{"formula": "CaPd2Cd2", "sg": "I4/mmm", "xc": "r²SCAN", "CIELAB chroma C*_ab": 9, "color coordinate L*": 84, "CIE a*": 0.00, "color coordinate b*": 9, "lowest plasma energy ħω_p over all polarisations [eV]": 5.29}
{"formula": "Na4Ti11O24", "sg": "C2/m", "xc": "r²SCAN", "formation energy from the elements [eV/atom]": -3.14}